| compound | symmetry | method | result |
|---|---|---|---|
| Ni₅Zn₂B₂ | Cmce | DFT (r2SCAN) | energy above the ground-state hull 48 meV atom⁻¹; crystal binding energy relative to isolated atoms 4.52 eV atom⁻¹; electronic density of states at the Fermi level N(E_F) 0.37 per eV per atom; bare electronic specific heat coefficient γ 7.83 mJ/(mol K²); ρ_calc 8.12 g/cc |
| Fe₂NiIr₅ | I4/mmm | DFT (r2SCAN) | energy above the ground-state hull 42 meV atom⁻¹; crystal binding energy relative to isolated atoms 6.28 eV atom⁻¹; electronic density of states at the Fermi level N(E_F) 0.80 per eV per atom; bare electronic specific heat coefficient γ 15.04 mJ/(mol K²); ρ_calc 17.56 g/cc; formation enthalpy with spin-orbit coupling -0.082 eV atom⁻¹ |
| MnFeCoGe | F-43m | DFT (r2SCAN) | energy above the ground-state hull 158 meV atom⁻¹; crystal binding energy relative to isolated atoms 4.17 eV atom⁻¹; electronic density of states at the Fermi level N(E_F) 0.86 per eV per atom; bare electronic specific heat coefficient γ 8.08 mJ/(mol K²); ρ_calc 8.30 g/cc |
| Y₃MgAgAu₂Ga₂ | Amm2 | DFT (r2SCAN) | energy above the ground-state hull 41 meV atom⁻¹; crystal binding energy relative to isolated atoms 3.98 eV atom⁻¹; electronic density of states at the Fermi level N(E_F) 0.50 per eV per atom; bare electronic specific heat coefficient γ 10.53 mJ/(mol K²); ρ_calc 8.04 g/cc; formation enthalpy with spin-orbit coupling -0.724 eV atom⁻¹ |
| Nd₂Al₃Ge₄ | Cmce | DFT (r2SCAN) | energy above the ground-state hull 55 meV atom⁻¹; electronic density of states at the Fermi level N(E_F) 0.23 per eV per atom; bare electronic specific heat coefficient γ 4.95 mJ/(mol K²); ρ_calc 6.04 g/cc |
| GdNiAl₂ | Cmcm | DFT (r2SCAN) | energy above the ground-state hull 0.0 meV atom⁻¹; crystal binding energy relative to isolated atoms 4.60 eV atom⁻¹; electronic density of states at the Fermi level N(E_F) 0.45 per eV per atom; bare electronic specific heat coefficient γ 4.28 mJ/(mol K²); ρ_calc 6.22 g/cc |
| Th₄Ge₃N₂ | C2/m | DFT (r2SCAN) | energy above the ground-state hull 41 meV atom⁻¹; crystal binding energy relative to isolated atoms 6.24 eV atom⁻¹; electronic density of states at the Fermi level N(E_F) 0.12 per eV per atom; bare electronic specific heat coefficient γ 2.52 mJ/(mol K²); ρ_calc 8.99 g/cc; formation enthalpy with spin-orbit coupling -1.248 eV atom⁻¹ |
| CrPd₃Cu₂ | Cmmm | DFT (r2SCAN) | energy above the ground-state hull 1 meV atom⁻¹; crystal binding energy relative to isolated atoms 4.06 eV atom⁻¹; electronic density of states at the Fermi level N(E_F) 0.55 per eV per atom; bare electronic specific heat coefficient γ 7.74 mJ/(mol K²); ρ_calc 10.08 g/cc |
| CsEuMgTe₃ | Cmcm | r2SCAN+rVV10 | energy above the ground-state hull 59 meV atom⁻¹; crystal binding energy relative to isolated atoms 3.43 eV atom⁻¹; electronic density of states at the Fermi level N(E_F) 0.46 per eV per atom; bare electronic specific heat coefficient γ 6.54 mJ/(mol K²); ρ_calc 4.97 g/cc; formation enthalpy with spin-orbit coupling -1.354 eV atom⁻¹ |
| YMg₄Ni₂ | P4₂/mnm | DFT (r2SCAN) | energy above the ground-state hull 90 meV atom⁻¹; crystal binding energy relative to isolated atoms 2.99 eV atom⁻¹; electronic density of states at the Fermi level N(E_F) 0.56 per eV per atom; bare electronic specific heat coefficient γ 9.17 mJ/(mol K²); ρ_calc 3.77 g/cc |
| Lu₅Co₄Si₁₄ | P2₁/c | DFT (r2SCAN) | energy above the ground-state hull 0.0 meV atom⁻¹; crystal binding energy relative to isolated atoms 5.21 eV atom⁻¹; electronic density of states at the Fermi level N(E_F) 0.27 per eV per atom; bare electronic specific heat coefficient γ 14.7 mJ/(mol K²); ρ_calc 7.05 g/cc |
| Cu₂FeTi₃(PO₄)₆ | P1 | r2SCAN+U | energy above the ground-state hull 15 meV atom⁻¹; electronic density of states at the Fermi level N(E_F) 0.28 per eV per atom; bare electronic specific heat coefficient γ 24.1 mJ/(mol K²); ρ_calc 3.35 g/cc |
| LaCuGaAl₂ | Imm2 | DFT (r2SCAN) | energy above the ground-state hull 33 meV atom⁻¹; crystal binding energy relative to isolated atoms 4.10 eV atom⁻¹; electronic density of states at the Fermi level N(E_F) 0.28 per eV per atom; bare electronic specific heat coefficient γ 3.30 mJ/(mol K²); ρ_calc 5.59 g/cc |
| VAu | C2/m | DFT (r2SCAN) | energy above the ground-state hull 107 meV atom⁻¹; crystal binding energy relative to isolated atoms 4.09 eV atom⁻¹; electronic density of states at the Fermi level N(E_F) 0.60 per eV per atom; bare electronic specific heat coefficient γ 2.84 mJ/(mol K²); ρ_calc 12.97 g/cc; formation enthalpy with spin-orbit coupling -0.059 eV atom⁻¹ |
| Eu₄NiRe₂O₁₂ | R3m | r2SCAN+U | energy above the ground-state hull 121 meV atom⁻¹; electronic density of states at the Fermi level N(E_F) 0.64 per eV per atom; bare electronic specific heat coefficient γ 28.5 mJ/(mol K²); ρ_calc 8.65 g/cc; formation enthalpy with spin-orbit coupling -2.509 eV atom⁻¹ |
| ScPt2In2 | Pmmn | DFT (r2SCAN) | energy above the ground-state hull 10 meV atom⁻¹; crystal binding energy relative to isolated atoms 4.93 eV atom⁻¹; electronic density of states at the Fermi level N(E_F) 0.46 per eV per atom; bare electronic specific heat coefficient γ 5.45 mJ/(mol K²); ρ_calc 10.95 g/cc; formation enthalpy with spin-orbit coupling -0.865 eV atom⁻¹ |
| Sc3RhGa3 | C2/m | DFT (r2SCAN) | energy above the ground-state hull 44 meV atom⁻¹; crystal binding energy relative to isolated atoms 4.49 eV atom⁻¹; electronic density of states at the Fermi level N(E_F) 0.45 per eV per atom; bare electronic specific heat coefficient γ 7.42 mJ/(mol K²); ρ_calc 5.64 g/cc |
| NiZr₂Se₄ | C2/m | DFT (r2SCAN) | energy above the ground-state hull 99 meV atom⁻¹; crystal binding energy relative to isolated atoms 4.99 eV atom⁻¹; electronic density of states at the Fermi level N(E_F) 0.27 per eV per atom; bare electronic specific heat coefficient γ 4.48 mJ/(mol K²); ρ_calc 6.31 g/cc |
| Mg2Ga5Al2 | P-1 | DFT (r2SCAN) | energy above the ground-state hull 145 meV atom⁻¹; crystal binding energy relative to isolated atoms 2.72 eV atom⁻¹; electronic density of states at the Fermi level N(E_F) 0.34 per eV per atom; bare electronic specific heat coefficient γ 7.11 mJ/(mol K²); ρ_calc 4.43 g/cc |
| Ti₈Ni₃Pd | P4/mmm | DFT (r2SCAN) | energy above the ground-state hull 2 meV atom⁻¹; crystal binding energy relative to isolated atoms 4.95 eV atom⁻¹; electronic density of states at the Fermi level N(E_F) 0.66 per eV per atom; bare electronic specific heat coefficient γ 18.7 mJ/(mol K²); ρ_calc 6.21 g/cc |
| Rb₃MgF₆ | I4/m | DFT (r2SCAN) | energy above the ground-state hull 99 meV atom⁻¹; crystal binding energy relative to isolated atoms 3.79 eV atom⁻¹; electronic density of states at the Fermi level N(E_F) 1.21 per eV per atom; bare electronic specific heat coefficient γ 28.5 mJ/(mol K²); ρ_calc 3.55 g/cc |
| Mg₂MoPd₉ | P4/mmm | DFT (r2SCAN) | energy above the ground-state hull 12 meV atom⁻¹; crystal binding energy relative to isolated atoms 4.17 eV atom⁻¹; electronic density of states at the Fermi level N(E_F) 0.64 per eV per atom; bare electronic specific heat coefficient γ 18.1 mJ/(mol K²); ρ_calc 10.12 g/cc |
| EuMn₄Al₈ | I4/mmm | DFT (r2SCAN) | energy above the ground-state hull 12 meV atom⁻¹; crystal binding energy relative to isolated atoms 3.69 eV atom⁻¹; electronic density of states at the Fermi level N(E_F) 0.50 per eV per atom; bare electronic specific heat coefficient γ 15.3 mJ/(mol K²); ρ_calc 4.70 g/cc |
| BaPd₂Zn | Pmmn | DFT (r2SCAN) | energy above the ground-state hull 43 meV atom⁻¹; crystal binding energy relative to isolated atoms 3.52 eV atom⁻¹; electronic density of states at the Fermi level N(E_F) 0.39 per eV per atom; bare electronic specific heat coefficient γ 3.68 mJ/(mol K²); ρ_calc 7.35 g/cc |
| Ti₂V₂Ga₃ | Cmmm | DFT (r2SCAN) | energy above the ground-state hull 96 meV atom⁻¹; crystal binding energy relative to isolated atoms 4.22 eV atom⁻¹; electronic density of states at the Fermi level N(E_F) 0.69 per eV per atom; bare electronic specific heat coefficient γ 11.48 mJ/(mol K²); ρ_calc 6.58 g/cc |
| Ba2Ta15O32 | R-3 | DFT (r2SCAN) | energy above the ground-state hull 0.0 meV atom⁻¹; crystal binding energy relative to isolated atoms 7.39 eV atom⁻¹; electronic density of states at the Fermi level N(E_F) 0.20 per eV per atom; bare electronic specific heat coefficient γ 23.5 mJ/(mol K²); ρ_calc 9.30 g/cc; formation enthalpy with spin-orbit coupling -3.009 eV atom⁻¹ |
| ordered Nb₃W₀.₅Mo₀.₅ | Amm2 | DFT (r2SCAN) | energy above the ground-state hull 19 meV atom⁻¹; crystal binding energy relative to isolated atoms 6.56 eV atom⁻¹; electronic density of states at the Fermi level N(E_F) 1.03 per eV per atom; bare electronic specific heat coefficient γ 9.72 mJ/(mol K²); ρ_calc 10.02 g/cc; formation enthalpy with spin-orbit coupling -0.030 eV atom⁻¹ |
| V₂Ni₃Ir₄ | C2/m | DFT (r2SCAN) | energy above the ground-state hull 66 meV atom⁻¹; crystal binding energy relative to isolated atoms 6.08 eV atom⁻¹; electronic density of states at the Fermi level N(E_F) 0.93 per eV per atom; bare electronic specific heat coefficient γ 19.62 mJ/(mol K²); ρ_calc 15.15 g/cc; formation enthalpy with spin-orbit coupling -0.334 eV atom⁻¹ |
| Co₆NiRh | P-6m2 | DFT (r2SCAN) | energy above the ground-state hull 31 meV atom⁻¹; crystal binding energy relative to isolated atoms 4.79 eV atom⁻¹; electronic density of states at the Fermi level N(E_F) 0.83 per eV per atom; bare electronic specific heat coefficient γ 15.68 mJ/(mol K²); ρ_calc 9.59 g/cc |
| ordered Ta₀.₅Nb₁.₅Ru₃ | P2₁/m | DFT (r2SCAN) | energy above the ground-state hull 64 meV atom⁻¹; crystal binding energy relative to isolated atoms 6.77 eV atom⁻¹; electronic density of states at the Fermi level N(E_F) 0.58 per eV per atom; bare electronic specific heat coefficient γ 6.85 mJ/(mol K²); ρ_calc 11.47 g/cc; formation enthalpy with spin-orbit coupling -0.266 eV atom⁻¹ |
| Mg₃Rh₂Cu | P4/mmm | DFT (r2SCAN) | energy above the ground-state hull 29 meV atom⁻¹; crystal binding energy relative to isolated atoms 3.69 eV atom⁻¹; electronic density of states at the Fermi level N(E_F) 0.32 per eV per atom; bare electronic specific heat coefficient γ 4.56 mJ/(mol K²); ρ_calc 6.37 g/cc |
| Sc₃CoZn₂ | P4/mmm | DFT (r2SCAN) | energy above the ground-state hull 2 meV atom⁻¹; crystal binding energy relative to isolated atoms 3.68 eV atom⁻¹; electronic density of states at the Fermi level N(E_F) 0.56 per eV per atom; bare electronic specific heat coefficient γ 7.98 mJ/(mol K²); ρ_calc 5.12 g/cc |